RuIrAgCu intermetallic (P3m1, no. 156) was studied in DFT (r2SCAN), where its E_f equals 0.19 eV per atom. Within DFT (r2SCAN), sodium rhodium silicide (NaRh6Si4) (P-6m2, no. 187) is found to have a bulk modulus K of 200 GPa. CaO4Sb2 (C2/m, no. 12) was studied in r²SCAN+rVV10, where its effective hole mass m_h* along the direction of largest mass equals 4.11 m0, its vertical energy spacing from the valence band edge to the next band below equals 0.26 eV, its smallest splitting between the lowest and next conduction bands near the conduction band minimum equals 0.06 eV and its minimum splitting between the top two valence bands near the VBM equals 0.02 eV. Within DFT-PBEsol, hexagonal close-packed Y is found to have a D_calc of 4.724 g/cm3, a mean NN distance of 3.480 Å, a lattice parameter a of 3.594 Å, a c of 5.589 Å and an average distance from the Y site to its 12 nearest neighbors of 3.537 Å. Experiment gives it a density of 4.47 g/cm³ (hcp, 298 K) and a = 3.648, c = 5.732 Å (α-Y, Mg type).